BiC2Pb3Y8 (Amm2), (001) plane strained biaxially by +1.6%, remaining dimensions unchanged by PBEsol -> DOS within ~0.4 eV of EF 0.448 states/eV per atom, elastic strain energy 6.930 meV atom⁻¹, mean in-plane stress σ∥ (positive = tensile) 2.597 GPa
Nb2P4O15 (P21), Mo on Nb's site, site 2a at 0.22 0.98 0.9 by r²SCAN with HSE06 band edges (remark: Its formation energy is below zero at every Fermi level, so either the crystal takes up this defect in bulk, or a competing phase that would limit it isn't listed) -> (+1/0) donor level above the valence band 2.79 eV, (+1/0) donor level below the conduction band 2.55 eV, (0/−1) acceptor level above the valence band 5.18 eV
Cd3PbSeTe3 (Pmm2) by PBEsol (remark: without LO-TO splitting) -> top zone-centre optical mode 164 1/cm
CaAg2F8 (C2/c) by r²SCAN -> 4d orbital population per Ag atom (occupied states) 8.9, Ag 4d-band center vs. VBM (occupied states) -2.96 eV, 2p orbital population per F atom (occupied states) 5.6, F 2p-band center vs. VBM (occupied states) -2.11 eV
CHf4N2 (C2/m) by r²SCAN -> average imaginary part of the interband relative permittivity (800–2500 nm) 23
CaZr2Ir2 intermetallic (I4/mmm) by r²SCAN -> mean net atomic charge of Ca from Bader analysis 1.41 e, mean net atomic charge of Zr from Bader analysis 1.46 e, mean net atomic charge of Ir from Bader analysis -2.16 e
Al2MgN4Si (I-42m), vacancy on the Mg sublattice (VMg) by r²SCAN with HSE06 band edges (remark: further charges may be stable) -> (−1/−2) double acceptor level above the valence band 2.54 eV, (−1/−2) double acceptor level below the conduction band 1.94 eV
As2Gd6PSb3 (C2/m) by MACE-MPA-0 (machine-learned potential) (remark: without LO-TO splitting) -> top zone-centre optical mode 219 1/cm
RhCu5Au4 intermetallic (P4/mmm) by r²SCAN -> bulk modulus 167 GPa
Cmc21 Si2N2O(110) on Cmc21 Y3GaO6(110) by r²SCAN+rVV10 -> W_sep 1.92 J/m2, d_min (film–substrate) 1.64 angstrom, interfacial dipole 3.00 eV
Ru2InSn intermetallic (P4/mmm) by PET-OMAD-S (machine-learned potential) -> lowest zone-center optical phonon frequency (negative if imaginary) 110.5 1/cm
YTa2Si2C (P4/mmm) by PBEsol+SOC -> atomic volume 16.5 Å^3/atom
cubic CdS(111)A/Sb2TeSe2(0001) heterostructure by r²SCAN+rVV10 with HSE06 band edges -> conduction band lineup (CdS measured from Sb2TeSe2) 1.21 eV
MnPt2Se6 (manganese platinum selenide) (C2/m) by r²SCAN+rVV10 -> crystal density 7.56 g/cm^3, energy above the lowest-energy combination of other phases 22 meV atom⁻¹, atomisation energy per atom 4.02 eV/atom, N(EF) 0.05 per eV per atom
film of monoclinic Al2O3(100) on Bi2OS2(001) by r²SCAN+rVV10 -> W_sep 0.46 J/m2, d_min (film–substrate) 2.84 angstrom, interfacial dipole 0.16 eV
Nb6Mo5Pt (C2/m) by mBEEF -> DOS within ~0.4 eV of EF 0.576 states/eV per atom
beta-MnS (F-43m), at 300 K by r²SCAN -> frequency at 50% cumulative lattice thermal conductivity for 100 nm grains 64 1/cm, frequency at 90% cumulative lattice thermal conductivity for 100 nm grains 121 1/cm
V5P3N (P63/mcm) by r²SCAN -> stiffness coefficient c11 391 GPa, stiffness coefficient c12 131 GPa, stiffness coefficient c13 121 GPa, stiffness coefficient c33 302 GPa, stiffness coefficient c44 83.6 GPa
PdSn11S24 (palladium tin sulfide) (R-3) by HSE06+D3 -> calculated band gap in the presence of spin-orbit coupling 2.07 eV, crystal density 4.70 g/cm^3, energy above the lowest-energy combination of other phases 15 meV atom⁻¹
Na3AuO (sodium gold oxide) (Pm-3m), under biaxial strain of +1% in the (001) plane by MACE-MPA-0 (machine-learned potential) -> atomic volume 20.8 Å^3/atom
SrSn (Pnma) by r²SCAN -> stiffness coefficient c44 25.9 GPa, stiffness coefficient c55 21.1 GPa, stiffness coefficient c66 31.7 GPa
As2InSe6 (C2/c) by r²SCAN+rVV10 -> stiffness coefficient c46 4.3 GPa
YRuZn intermetallic (Pnma) by r²SCAN -> E_f -0.32 eV/atom
O12PbSe4Sn (P-1) by HSE12s+SOC -> calculated band gap Eg 3.57 eV